Cr2Se6Ta in C2/m was studied in r2SCAN+rVV10, where its field gradient Vzz (Cr) equals -1.54 ×10²¹ V/m², its field gradient's asymmetry (Cr) equals 0.76, its quadrupole coupling size (Cr) equals 5.58 MHz, its highest NQR line (Cr) equals 3.04 MHz, its field gradient Vzz (Ta) equals -15.0 ×10²¹ V/m² and its field gradient's asymmetry (Ta) equals 0.56.
Au3In2Pd2 in C2/m was studied in r²SCAN, where its field gradient Vzz (Pd) equals 3.41 ×10²¹ V/m², its field gradient's asymmetry (Pd) equals 0.14, its quadrupole coupling size (Pd) equals 54.4 MHz, its highest NQR line (Pd) equals 16.3 MHz, its field gradient Vzz (In) equals -4.06 ×10²¹ V/m² and its field gradient's asymmetry (In) equals 0.84.
Within r²SCAN, Ga2P2Sr in P21/c is found to have a field gradient Vzz (Sr) of 1.96 ×10²¹ V/m², a field gradient's asymmetry (Sr) of 0.44, a quadrupole coupling size (Sr) of 14.4 MHz and a highest NQR line (Sr) of 2.37 MHz.
B7ClNi3O13 in F-43c was studied in r2SCAN+U, where its field gradient Vzz (Ni) equals 14.7 ×10²¹ V/m², its field gradient's asymmetry (Ni) equals 0.00, its quadrupole coupling size (Ni) equals 57.5 MHz, its highest NQR line (Ni) equals 28.7 MHz, its field gradient Vzz (Cl) equals -0.02 ×10²¹ V/m² and its field gradient's asymmetry (Cl) equals 0.00.
Within r2SCAN+rVV10, C8H15N3S in P-1 is found to have a field gradient Vzz (S) of 21.6 ×10²¹ V/m², a field gradient's asymmetry (S) of 0.43, a quadrupole coupling size (S) of 36.3 MHz and a highest NQR line (S) of 18.7 MHz.
AuBaZn in P63/mmc was studied in r²SCAN, where its field gradient Vzz (Ba) equals -6.15 ×10²¹ V/m², its field gradient's asymmetry (Ba) equals 0.00, its quadrupole coupling size (Ba) equals 35.1 MHz, its highest NQR line (Ba) equals 17.5 MHz, its field gradient Vzz (Zn) equals 8.18 ×10²¹ V/m² and its field gradient's asymmetry (Zn) equals 0.00.
Within r²SCAN, Y2RuIn in P4/mmm is found to have a field gradient Vzz (Y) of 1.19 ×10²¹ V/m², a field gradient's asymmetry (Y) of 0.00, a field gradient Vzz (Ru) of 4.78 ×10²¹ V/m², a field gradient's asymmetry (Ru) of 0.00, a quadrupole coupling size (Ru) of 53.2 MHz and a highest NQR line (Ru) of 16.0 MHz.
CrGeO6Rh in P42nm was studied in r2SCAN+U, where its field gradient Vzz (Cr) equals -4.80 ×10²¹ V/m², its field gradient's asymmetry (Cr) equals 0.18, its quadrupole coupling size (Cr) equals 17.4 MHz, its highest NQR line (Cr) equals 8.76 MHz, its field gradient Vzz (Rh) equals 8.79 ×10²¹ V/m² and its field gradient's asymmetry (Rh) equals 0.84.
Within r²SCAN, AgFeGa2Rh4 in P4/mmm is found to have a field gradient Vzz (Fe) of -1.04 ×10²¹ V/m², a field gradient's asymmetry (Fe) of 0.00, a field gradient Vzz (Rh) of -3.14 ×10²¹ V/m², a field gradient's asymmetry (Rh) of 0.31, a field gradient Vzz (Ag) of -0.05 ×10²¹ V/m² and a field gradient's asymmetry (Ag) of 0.00.
Within r²SCAN, AgBiMg2 in P4/mmm is found to have a field gradient Vzz (Mg) of 0.45 ×10²¹ V/m², a field gradient's asymmetry (Mg) of 0.00, a quadrupole coupling size (Mg) of 2.16 MHz, a highest NQR line (Mg) of 0.648 MHz, a field gradient Vzz (Ag) of 5.64 ×10²¹ V/m² and a field gradient's asymmetry (Ag) of 0.00.
Na3Sc2PuS6 in C2/m was studied in r²SCAN, where its field gradient Vzz (Sc) equals 0.29 ×10²¹ V/m², its field gradient's asymmetry (Sc) equals 0.32, its quadrupole coupling size (Sc) equals 1.55 MHz and its highest NQR line (Sc) equals 0.329 MHz.
Within r²SCAN, BaF5In in C2/c is found to have a field gradient Vzz (Ba) of 4.70 ×10²¹ V/m², a field gradient's asymmetry (Ba) of 0.67, a quadrupole coupling size (Ba) of 26.8 MHz, a highest NQR line (Ba) of 14.4 MHz, a field gradient Vzz (In) of 11.6 ×10²¹ V/m² and a field gradient's asymmetry (In) of 0.85.
Au4MnPd in C2/m was studied in r²SCAN, where its field gradient Vzz (Mn) equals -1.13 ×10²¹ V/m², its quadrupole coupling size (Mn) equals 9.05 MHz, its highest NQR line (Mn) equals 2.69 MHz, its field gradient Vzz (Pd) equals 6.19 ×10²¹ V/m² and its field gradient's asymmetry (Pd) equals 0.30.
Within r²SCAN, Cu3La4Zn in Pmm2 is found to have a field gradient Vzz (Zn) of -4.63 ×10²¹ V/m², a field gradient's asymmetry (Zn) of 0.32, a quadrupole coupling size (Zn) of 13.7 MHz and a highest NQR line (Zn) of 4.02 MHz.
Ir3La2Si in R-3m was studied in r²SCAN, where its field gradient Vzz (La) equals 9.73 ×10²¹ V/m², its field gradient's asymmetry (La) equals 0.00, its quadrupole coupling size (La) equals 48.5 MHz, its highest NQR line (La) equals 10.4 MHz and its field gradient's asymmetry (Si) equals 0.00.
Within r²SCAN, Ag2MgSiS4 in I-42m is found to have a field gradient Vzz (Ag) of -5.56 ×10²¹ V/m², a field gradient's asymmetry (Ag) of 0.00, a field gradient Vzz (Mg) of 1.56 ×10²¹ V/m², a field gradient's asymmetry (Mg) of 0.00, a quadrupole coupling size (Mg) of 7.49 MHz and a highest NQR line (Mg) of 2.25 MHz.
europium(II) tetraborate in Pmn21 was studied in r²SCAN, where its field gradient Vzz (Eu) equals 6.40 ×10²¹ V/m², its field gradient's asymmetry (Eu) equals 0.83, its quadrupole coupling size (Eu) equals 140 MHz and its highest NQR line (Eu) equals 38.0 MHz.
Within r²SCAN, CaGe2IrNi in I-4m2 is found to have a field gradient Vzz (Ca) of -1.42 ×10²¹ V/m², a field gradient's asymmetry (Ca) of 0.00, a quadrupole coupling size (Ca) of 1.40 MHz, a highest NQR line (Ca) of 0.301 MHz, a field gradient Vzz (Ni) of -2.53 ×10²¹ V/m² and a field gradient's asymmetry (Ni) of 0.00.
Within r2SCAN+rVV10, H2KNaS2 in C2/m is found to have a field gradient Vzz (S) of 17.9 ×10²¹ V/m², a field gradient's asymmetry (S) of 0.00, a quadrupole coupling size (S) of 30.0 MHz and a highest NQR line (S) of 15.0 MHz.
Ba2MgAu3Ga4 in P-4m2 was studied in r²SCAN, where its field gradient Vzz (Ba) equals 4.98 ×10²¹ V/m², its field gradient's asymmetry (Ba) equals 0.02, its quadrupole coupling size (Ba) equals 28.4 MHz, its highest NQR line (Ba) equals 14.2 MHz, its field gradient Vzz (Mg) equals -0.42 ×10²¹ V/m² and its field gradient's asymmetry (Mg) equals 0.00.
C16H18AuCl2NO2 in P-1 was studied in r2SCAN+rVV10, where its field gradient Vzz (N) equals -4.25 ×10²¹ V/m², its quadrupole coupling size (N) equals 2.10 MHz and its highest NQR line (N) equals 1.65 MHz.
Within r²SCAN, AgCaGe in Imm2 is found to have a field gradient Vzz (Ag) of 16.8 ×10²¹ V/m², a field gradient's asymmetry (Ag) of 0.08, a field gradient Vzz (Ge) of 10.5 ×10²¹ V/m², a field gradient's asymmetry (Ge) of 0.00, a quadrupole coupling size (Ge) of 49.6 MHz and a highest NQR line (Ge) of 8.26 MHz.
Within r²SCAN, KAgGaF6 in C2 is found to have a field gradient Vzz (Ga) of 3.47 ×10²¹ V/m², a field gradient's asymmetry (Ga) of 0.47, a quadrupole coupling size (Ga) of 14.4 MHz and a highest NQR line (Ga) of 7.44 MHz.
Within r2SCAN+rVV10, Sr2InAs2 in Cmc21 is found to have a field gradient Vzz (In) of 2.86 ×10²¹ V/m², a field gradient's asymmetry (In) of 0.92, a quadrupole coupling size (In) of 53.5 MHz and a highest NQR line (In) of 8.26 MHz.
Within r²SCAN, Ga2Ni3Y in P6/mmm is found to have a field gradient Vzz (Ga) of -8.66 ×10²¹ V/m², a field gradient's asymmetry (Ga) of 0.56, a quadrupole coupling size (Ga) of 35.8 MHz and a highest NQR line (Ga) of 18.8 MHz.
Br6CdKV in C2/c was studied in r2SCAN+U+rVV10, where its field gradient Vzz (V) equals 6.75 ×10²¹ V/m², its field gradient's asymmetry (V) equals 0.63, its quadrupole coupling size (V) equals 8.49 MHz and its highest NQR line (V) equals 1.74 MHz.
P2Pt8Sr in C2/m was studied in r²SCAN, where its field gradient Vzz (Sr) equals -4.36 ×10²¹ V/m², its field gradient's asymmetry (Sr) equals 0.35, its quadrupole coupling size (Sr) equals 32.2 MHz, its highest NQR line (Sr) equals 5.31 MHz, its field gradient Vzz (P) equals 2.83 ×10²¹ V/m² and its field gradient's asymmetry (P) equals 0.76.
InNSnY4 in Cmcm was studied in r²SCAN, where its field gradient Vzz (N) equals 3.38 ×10²¹ V/m², its field gradient's asymmetry (N) equals 0.01, its quadrupole coupling size (N) equals 1.67 MHz and its highest NQR line (N) equals 1.25 MHz.
Within r²SCAN, Ca2LaS4Sr in P2/m is found to have a field gradient Vzz (Sr) of -0.81 ×10²¹ V/m², a field gradient's asymmetry (Sr) of 0.02, a quadrupole coupling size (Sr) of 5.96 MHz, a highest NQR line (Sr) of 0.994 MHz, a field gradient Vzz (La) of -1.76 ×10²¹ V/m² and a field gradient's asymmetry (La) of 0.27.
AlPd2Y in R-3m was studied in r²SCAN, where its field gradient Vzz (Al) equals 3.64 ×10²¹ V/m², its field gradient's asymmetry (Al) equals 0.00, its quadrupole coupling size (Al) equals 12.9 MHz and its highest NQR line (Al) equals 3.87 MHz.
Cu5Sc6Si in Cmmm was studied in r²SCAN, where its field gradient Vzz (Si) equals -0.34 ×10²¹ V/m² and its field gradient's asymmetry (Si) equals 0.76.
Within r²SCAN, InLa2Rh4Sb3 in P-4m2 is found to have a field gradient Vzz (La) of 3.67 ×10²¹ V/m², a field gradient's asymmetry (La) of 0.82, a quadrupole coupling size (La) of 18.3 MHz, a highest NQR line (La) of 3.64 MHz, a field gradient Vzz (In) of -8.19 ×10²¹ V/m² and a field gradient's asymmetry (In) of 0.00.